[GFN1-xTB (tight binding)] Pb5Se4Te (space group R-3m), at 8 GPa: min. optical phonon freq. at Γ (imag. as negative) = 41.63 cm-1
[r2SCAN+SOC] cadmium diarsenide (space group I4122), mobile electrons (remark: The undoped crystal's own electrons and holes change the coefficient by 10 μV/K or more up to 10¹⁸ per cm³ at 900 K, and the second set's often at heavier doping and lower temperature too. Those values hang on the gap, and on giving electrons and holes the same relaxation time. r2SCAN usually makes a gap too narrow. HSE06 gives these bands a gap of 0.93 eV): thermopower S with 1e+18 carriers/cm³ at 600 K = -456 μV K⁻¹, thermopower S with 1e+19 carriers/cm³ at 600 K = -267 μV K⁻¹, thermopower S with 1e+20 carriers/cm³ at 600 K = -109 μV K⁻¹
[HSE] CaMg5Se6 (010) surface (space group C2/m), 11.7 Å thick layer: calculated electronic band gap = 1.91 eV
[r²SCAN] GaAl5As4Sb2 (space group P3m1): calculated minimum direct band gap = 0.212 eV
[r²SCAN] Ti4CuC2 (space group Cmcm): real part of the dielectric function at 633 nm = 3.0, optical dielectric constant (imaginary part, 633 nm) = 14
[SevenNet-l3i5 (machine-learned potential)] Ga2AlPAs2 (space group P3m1): cell volume per atom = 22.6 A^3/atom
[r2SCAN+rVV10 with HSE06 band edges] SrTe(100) (Fm-3m) grown on Ba3As2O8(01-12) (R-3m): VBM of SrTe relative to Ba3As2O8 = 3.52 eV, CBM of SrTe relative to Ba3As2O8 = -0.554 eV
[r²SCAN] ScMg3Ag (space group C2/m): interband part of Im ε(ω) at a photon energy of 0.5 eV = 104, interband part of Im ε(ω) at a photon energy of 0.75 eV = 63, interband part of Im ε(ω) at a photon energy of 1 eV = 35, interband part of Im ε(ω) at a photon energy of 1.25 eV = 26, interband part of Im ε(ω) at a photon energy of 1.5 eV = 21, interband part of Im ε(ω) at a photon energy of 2 eV = 16
[r2SCAN+SOC] black arsenic (remark: The undoped crystal's own electrons and holes change the coefficient by 10 μV/K or more up to 10¹⁹ per cm³ at 300 K, up to 10¹⁹ at 600 K and up to 10²⁰ at 900 K, and the second set's often at heavier doping and lower temperature too. Those values, of which some even have their sign reversed, hang on the gap, and on giving electrons and holes the same relaxation time. r2SCAN usually makes a gap too narrow. HSE06 gives these bands a gap of 0.28 eV): intrinsic thermopower at 300 K with a scattering rate proportional to the density of states = -76 μV K⁻¹, intrinsic thermopower at 600 K with a scattering rate proportional to the density of states = -62 μV K⁻¹, intrinsic thermopower at 900 K with a scattering rate proportional to the density of states = -48 μV K⁻¹
[r²SCAN] RuTeSe (space group P21/c): E(VB) − E(VB−1) = 0.25 eV
[r²SCAN] Cs5AgF6 (space group C2/m): density of states effective mass for electrons = 0.58 m₀, conduction band effective density of states Nc at 300 K = 1.1e+19 per cm³, splitting between the lowest and second-lowest conduction bands = 1.79 eV, DOS effective mass m*_DOS (holes) = 25 m₀, hole effective density of states (Nv) at 300 K = 3.2e+21 per cm³, E(VB) − E(VB−1) = 0.76 eV
[r²SCAN] Ni3Pd2Pt (space group P-1): ρλ along the worst axis = 12.9 ×10⁻¹⁶ Ω m², spin polarization P of the electric current = 50 %